| crystal | functional | remark | helper's saddle energy on nitride [eV] | helper's saddle energy on oxide [eV] |
|---|---|---|---|---|
| HF/trifluoroacetic acid at 260 °C and 3000 Pa | B3LYP-D3(BJ) | the pressure is the additive's, beside 1,000 Pa of HF | -0.45 | 0.26 |